Calculated properties

When GaIn₂AlN₄ [Cmmm] is calculated with DFT (PBEsol), the lowest q = 0 optical phonon frequency ν_opt (minus sign if imaginary) is -153.0 cm-1.

When CdHgMn2Te4 [P3m1] (on the lattice of CdHgZn2Te4) is calculated with DFT (PBEsol), the lowest q = 0 optical phonon frequency ν_opt (minus sign if imaginary) is 17.04 cm-1.

When Sc₂O [P6₃mc] is calculated with r2SCAN meta-GGA, the lowest q = 0 optical phonon frequency ν_opt (minus sign if imaginary) is 35.84 cm-1.

When β-GaS (shear strain of +3.6% between the [11̄00] and [0001] directions) is calculated with DFT-LDA, the lowest q = 0 optical phonon frequency ν_opt (minus sign if imaginary) is 19.52 cm-1.